Computed values

With DFT-PBEsol, we obtain for SiO2 in I-42d a unit cell volume of 182.2 Å³ and a number of atoms in the cell of 12.
With vdW-DF-cx, we obtain for rhombohedral beta-CuCNS a unit cell volume (hexagonal axes) of 205.5 Å³, a number of formula units Z of 3 and a volume per atom of 17.12 Å³.
Calculations on Hg2Zn2Te3Se in C2 with r²SCAN+rVV10 yield a unit cell volume of 474.6 Å³, a number of atoms in the cell of 16 and a volume per atom of 29.66 Å³.
With DFT-r2SCAN, we obtain for Ni8OSe15 in P1 a unit cell volume (24 atoms) of 437.5 Å³.
Calculations on MoRh2B2 in Cc with DFT-r2SCAN yield a unit cell volume (Z = 4) of 217.8 Å³.
With DFT-PBE, we obtain for W2VMoSi8 in P-1 a unit cell volume (Z = 1) of 162.3 Å³.
With MACE-MPA-0 (machine-learned potential), we obtain for In3GaSe4 in I-42m a unit cell volume of 452.7 Å³, a number of formula units Z of 2 and a volume per atom of 28.30 Å³.
Calculations on CaNbN2 in R-3m with DFT-r2SCAN yield a unit cell volume (hexagonal axes, Z = 3) of 145.1 Å³.
With HSE06+D3, we obtain for SnPt2SSe5 in P3m1 a unit cell volume (Z = 1) of 200.4 Å³.
Calculations on ZnPtF6 in R-3 with DFT-HSE06 yield a unit cell volume (hexagonal axes) of 313.2 Å³, a number of formula units Z of 3 and a volume per atom of 13.05 Å³.
With DFT-r2SCAN, we obtain for Hf(CN2)2 in C2/c a unit cell volume of 457.2 Å³ and a number of atoms in the cell of 28.
Calculations on AlTaO4 in P2/c with PET-MAD-S 1.6 (machine-learned potential) yield a unit cell volume of 120.6 Å³ and a number of atoms in the cell of 12.
Calculations on CrMn2GaN in P42/mmc with DFT (LDA) yield a unit cell volume (Z = 2) of 102.0 Å³.
Calculations on CaIn2 in P63/mmc with DFT-PBEsol yield a unit cell volume (6 atoms) of 156.9 Å³.
With DFT-PBEsol, we obtain for HfTiIr2Zn2Ga2 in P-4m2 a unit cell volume of 118.7 Å³ and a number of formula units Z of 1.
With TM, we obtain for YTaN2 in P63/mmc a unit cell volume of 96.19 Å³, a number of atoms in the cell of 8 and a volume per atom of 12.02 Å³.
With PET-OMat-S (machine-learned potential), we obtain for CaMgHfZrN4 in P2/m a unit cell volume of 99.98 Å³ and a number of formula units Z of 1.
Calculations on Ba2BiNbO6 in P4/mmm with MACE-MPA-0 (machine-learned potential) yield a unit cell volume of 163.8 Å³, a number of atoms in the cell of 10 and a volume per atom of 16.38 Å³.
Calculations on SrErAu2Ga2 in P-3m1 with MACE-MPA-0 (machine-learned potential) yield a unit cell volume of 139.1 Å³ and a number of formula units Z of 1.
Calculations on CuO2 in P42/mnm with DFT-PBE yield a unit cell volume of 59.08 Å³, a number of atoms in the cell of 6 and a volume per atom of 9.846 Å³.
With SCAN+rVV10, we obtain for Cs3LuF6 in Fm-3m a unit cell volume of 928.1 Å³, a number of formula units Z of 4 and a volume per atom of 23.20 Å³.
With DFT-PBEsol, we obtain for ZrRuNiZn in F-43m a unit cell volume (16 atoms) of 230.1 Å³ and a volume per atom of 14.38 Å³.
Calculations on ScInAlGaO6 in R3 with rSCAN yield a unit cell volume (hexagonal axes, Z = 3) of 312.1 Å³.
With r²SCAN+rVV10, we obtain for Cs2Rb3Cl5 in C2/m a unit cell volume of 757.6 Å³ and a number of formula units Z of 2.
With HSEsol, we obtain for Zr2WN in P63/mmc a unit cell volume (Z = 2) of 124.2 Å³.
Calculations on CsRbAu2I2F4 in Cm with DFT-PBEsol yield a unit cell volume (20 atoms) of 595.3 Å³.
With DFT-r2SCAN, we obtain for La3PtTe2 in I4/mmm a unit cell volume (12 atoms) of 392.3 Å³ and a volume per atom of 32.69 Å³.
With DFT-r2SCAN, we obtain for CoMnFe2O6 in R3 a unit cell volume (hexagonal axes) of 290.7 Å³, a number of atoms in the cell of 30 and a volume per atom of 9.690 Å³.
Calculations on NaLuTe2 in R-3m with r²SCAN+rVV10 yield a unit cell volume (hexagonal axes, 12 atoms) of 360.0 Å³.
With DFT-r2SCAN, we obtain for Fe9Ge in C2/m a unit cell volume of 236.0 Å³ and a number of formula units Z of 2.
With DFT-PBEsol, we obtain for pyrochlore Gd2Mo2O7 a unit cell volume (88 atoms) of 1090 Å³ and a volume per atom of 12.39 Å³.
Calculations on Mo3ReS8 in P-6m2 with PBE+D3(BJ) yield a unit cell volume (12 atoms) of 206.0 Å³.